Computed values

r2SCAN+rVV10 gives C₄H₁₀SeSn (P2₁/c) a field gradient Vzz (Sn) of 6.41 ×10²¹ V/m², a field gradient's asymmetry (Sn) of 0.84, a field gradient Vzz (Se) of -59.1 ×10²¹ V/m² and a field gradient's asymmetry (Se) of 0.50.